* Ba3CuSb2O9 (Cc): r²SCAN+U average Bader volume per Ba atom 22.0 Å³, average Bader volume per Cu atom 8.9 Å³, average Bader volume per Sb atom 8.9 Å³, average Bader volume per O atom 13.1 Å³
* Ag1 Pt2 Sr6 (P-31m): r²SCAN average Bader volume per Sr atom 30.4 Å³, average Bader volume per Pt atom 53.0 Å³, average Bader volume per Ag atom 70.0 Å³
* Au1 Ga2 Pd1 Sr1 (I-4m2): r²SCAN average Bader volume per Sr atom 18.8 Å³, average Bader volume per Pd atom 22.8 Å³, average Bader volume per Au atom 25.9 Å³, average Bader volume per Ga atom 18.4 Å³
* Ca1 Ge2 Ir1 Zn1 (I-4m2): r²SCAN average Bader volume per Ca atom 13.6 Å³, average Bader volume per Ir atom 23.8 Å³, average Bader volume per Zn atom 13.6 Å³, average Bader volume per Ge atom 19.9 Å³